First-principles data

r2SCAN with HSE06 band edges predicts that S_i in 6H-ZnS has a zero-phonon line (ZPL) for hole capture at q = -2 of 2.69 eV and a mean phonon energy Eph for capture of a hole by the -2 charge state of 27 meV.
r2SCAN+rVV10 shifted to the HSE06 gap predicts that orthorhombic RbI3 (Pnma) has a zero-frequency electronic refractive index of 2.33, an electronic dielectric constant of 5.45, a refractive index at a wavelength of 589 nm of 2.69, an optical birefringence (λ → ∞) of 0.870, an optical birefringence at 589 nm of 1.355 and an E_onset (direct absorption, α = 1/μm) of 2.69 eV.
PBEsol+SOC gives rhombohedral GdCuSTe (R-3m) (-1% uniaxial strain along [0001]) a total magnetic moment per atom of 1.74 μB per atom.
In the lab, In2S3 (γ, P-3m1) shows a refractive index of 3.06 (300 K, As-doped). r2SCAN+rVV10 shifted to the HSE06 gap predicts that monoclinic In2S3 (Cm) has a real part of the refractive index for E ∥ a at 589 nm of 2.83, a refractive index for 589 nm light polarised parallel to the b-axis of 2.87 and a n(589 nm, E ⊥ ab) of 3.02.
r2SCAN meta-GGA predicts that orthorhombic CuSi2P3 (Imm2) (at 300 K) has a lattice thermal conductivity along the a axis within a single 100 nm grain of 16 W m⁻¹ K⁻¹, a κL ∥ b (within one 100 nm grain) of 7.4 W m⁻¹ K⁻¹ and a c-axis lattice thermal conductivity of a single 100 nm grain of 7.5 W m⁻¹ K⁻¹.
r2SCAN+rVV10 predicts that Ba6IrO2 (C2/m) has a Ba 5p orbital occupancy per atom of 5.9, a centroid of the occupied Ba 5p PDOS (EF = 0) of -13.87 eV, an Ir 5d orbital occupancy per atom of 8.9, a centroid of the occupied Ir 5d PDOS (EF = 0) of -1.69 eV, an O 2p orbital occupancy per atom of 5.3 and a centroid of the occupied O 2p PDOS (EF = 0) of -3.47 eV.
r2SCAN meta-GGA gives hexagonal Ca5(PO4)3 (P63/m) a Ca-3d N(EF) per eV per Ca atom of 0.083, a P-3p N(EF) per eV per P atom of 0.001 and an O-2p N(EF) per eV per O atom of 0.005.
r2SCAN meta-GGA predicts that LaCu3Rh4O12 (Im-3) has a theoretical density of 7.50 g cm⁻³.
r2SCAN with HSE06's shift gives amorphous Zn74Hf15Sn11 oxide (remark: a learned potential made the glass) a refractive index (633 nm) of 2.046.
GFN1-xTB (tight binding) predicts that hexagonal ordered Ge0.75Si0.25C (P-6m2) (+2% uniaxial strain along [11-20], other dimensions held) (remark: doubtful: it relaxed to a cell whose proportions differ from the given one's by over 8%) has a directionally averaged hole effective mass (harmonic mean) of 2.596 mₑ, an E(ε) − E(0) of 8.280 meV/atom and a stress along the uniaxial loading direction (positive for tension) of 7.058 GPa.
r2SCAN meta-GGA predicts that B2 ErZn (Pm-3m) has a total magnetic moment per atom of 1.44 μB per atom.
r2SCAN+rVV10 gives Ag10As17S73 glass (remark: a learned potential made the glass) a vibrational specific heat (harmonic, T = 500 K) of 0.510 J/(g K) and a vibrational specific heat (harmonic, T = 600 K) of 0.516 J/(g K).